Simulation summary

Q: What does r²SCAN+U give for Li2Co3SbO8 [R-3m]?
A: The magnetic moment is 0.0 Bohr magnetons per atom.

Q: What does DFT-r2SCAN give for intermetallic SrYbRh4 [No. 216] (remark: the magnetic order is undecided)?
A: The magnetic moment is 0.0 Bohr magnetons per atom.

Q: What does DFT-r2SCAN give for B2CaO6Zr [No. 148]?
A: The magnetic moment is 0.0 Bohr magnetons per atom.

Task: estimate the DFT-r2SCAN result for the lanthanum tantalum nitride La3Ta4N3 [No. 129].
Answer: magnetic moment 0.0 Bohr magnetons per atom

Task: estimate the DFT-r2SCAN result for the lithium copper chloride Li4CuCl5 [No. 12].
Answer: magnetic moment 0.0 Bohr magnetons per atom

Task: estimate the DFT-PBE result for the ytterbium telluride YbTe [No. 216].
Answer: magnetic moment 0.0 Bohr magnetons per atom

Task: estimate the DFT-r2SCAN result for the calcium carbide Ca2C [No. 123].
Answer: magnetic moment 0.0 Bohr magnetons per atom

Task: estimate the DFT-r2SCAN result for BCdLiS3 [No. 174].
Answer: magnetic moment 0.0 Bohr magnetons per atom

Task: estimate the DFT-PBE result for ScIrAs [P-62m].
Answer: magnetic moment 0.0 Bohr magnetons per atom

Q: What does DFT-r2SCAN give for MnFe2AlO4(OH)4 [P21]?
A: The magnetic moment is 0.0 Bohr magnetons per atom.

Task: estimate the r²SCAN+rVV10 result for V2O5 [P4/n].
Answer: magnetic moment 0.0 Bohr magnetons per atom

Q: What does DFT-r2SCAN give for Co2GeS4 [P-42m]?
A: The magnetic moment is 0.0 Bohr magnetons per atom.

Task: estimate the r²SCAN+rVV10 result for Li6Nd3C [I4/mmm] (remark: 4f moments left out).
Answer: magnetic moment 0.0 Bohr magnetons per atom

Task: estimate the DFT-r2SCAN result for intermetallic MgPt2Cd [No. 123].
Answer: magnetic moment 0.0 Bohr magnetons per atom

Q: What does DFT-r2SCAN give for HfWSi [P-62m]?
A: The magnetic moment is 0.0 Bohr magnetons per atom.

Q: What does r²SCAN+rVV10 give for AlO6Sb2Sc [No. 14]?
A: The magnetic moment is 0.0 Bohr magnetons per atom.

Q: What does r²SCAN+rVV10 give for ZnGaSbTe [R3m]?
A: The magnetic moment is 0.0 Bohr magnetons per atom.

Task: estimate the r²SCAN+rVV10 result for the zirconium tin sulfide ZrSnS3 [No. 62].
Answer: magnetic moment 0.0 Bohr magnetons per atom

Q: What does DFT-HSE06 give for Be3Cl2O8S2 [No. 43]?
A: The magnetic moment is 0.0 Bohr magnetons per atom.

Q: What does r²SCAN+U give for cotunnite-type MnF2 [Pnma]?
A: The magnetic moment is 0.0 Bohr magnetons per atom.

Q: What does r²SCAN+rVV10 give for the lanthanum copper telluride LaCuTe2 [No. 156]?
A: The magnetic moment is 0.0 Bohr magnetons per atom.

Q: What does DFT-PBE give for the titanium vanadium molybdenum sulfide TiVMo2S8 [No. 2]?
A: The magnetic moment is 0.1 Bohr magnetons per atom.

Task: estimate the DFT-r2SCAN result for intermetallic Ti2Ni5Pt [No. 40].
Answer: magnetic moment 0.0 Bohr magnetons per atom

Q: What does DFT-r2SCAN give for intermetallic LiLaMgIn [No. 216]?
A: The magnetic moment is 0.0 Bohr magnetons per atom.

Task: estimate the DFT-r2SCAN result for intermetallic ZrHg3 [No. 221].
Answer: magnetic moment 0.0 Bohr magnetons per atom

Q: What does r²SCAN+D4 give for HO2Rh [No. 29]?
A: The magnetic moment is 0.0 Bohr magnetons per atom.

Q: What does r²SCAN+rVV10 give for Br3CsGe [No. 26]?
A: The magnetic moment is 0.0 Bohr magnetons per atom.

Q: What does r²SCAN+rVV10 give for BaHNSr [No. 186]?
A: The magnetic moment is 0.0 Bohr magnetons per atom.

Q: What does r²SCAN+rVV10 give for Zr3N3IF3 [P-1]?
A: The magnetic moment is 0.0 Bohr magnetons per atom.

Task: estimate the r²SCAN+rVV10 result for the potassium tantalum sulfide KTa2S4 [No. 10].
Answer: magnetic moment 0.0 Bohr magnetons per atom

Q: What does DFT-PBEsol give for the sodium indium selenide NaInSe2 [No. 122]?
A: The magnetic moment is 0.0 Bohr magnetons per atom.

Q: What does r²SCANh give for the barium titanium oxide BaTiO3 [No. 38]?
A: The magnetic moment is 0.0 Bohr magnetons per atom.